First-principles data

## orthorhombic Pd₂GeIn (C222, No. 21)
PBEsol results
unit-cell volume (Z = 2): 135.7 Å³

## cubic CdRhIrTi (F-43m, No. 216)
HSE06 results
volume of the conventional unit cell (16 atoms): 243.7 Å³

## monoclinic MoW₂N₅ (Cm, No. 8)
r2SCAN results
cell volume (96 atoms): 997.4 Å³
volume per atom: 10.39 Å³

## InB2N3 (Cm)
PET-MAD-S 1.6 (machine-learned potential) results
unit-cell volume (Z = 2): 128.7 Å³
volume per atom: 10.72 Å³

## trigonal ZnMgSe₂ (P3m1, No. 156)
PBE results
unit cell volume: 101.0 Å³
number of atoms in the cell: 4

## trigonal GaZn₂Hf₃ (P-3m1, No. 164)
r2SCAN results
volume of the unit cell (Z = 1): 106.8 Å³
volume per atom: 17.80 Å³

## tetragonal ZnAg₂Br₄ (I-4, No. 82)
HISS+SOC results
cell volume V (Z = 2): 429.7 Å³
volume per atom: 30.69 Å³

## tetragonal Ge₅Sn (I-4m2, No. 119)
MACE-MPA-0 (machine-learned potential) results
cell volume (Z = 2): 301.9 Å³

## monoclinic strontium metaniobate (SrNb₂O₆) (C2/m, No. 12)
r2SCAN results
volume of the conventional unit cell (Z = 2): 265.0 Å³

## Zn3CdO2S2 (C2)
r2SCAN+D3(BJ) results
unit-cell volume: 257.8 Å³
number of atoms in the cell: 16

## cubic Ir₂KO₆ (Fd-3m, No. 227)
PBE results
unit cell volume (Z = 8): 1041 Å³
volume per atom: 14.46 Å³

## orthorhombic In₂SiO₅ (Pnnm, No. 58)
r2SCAN results
volume of the conventional unit cell (Z = 4): 457.6 Å³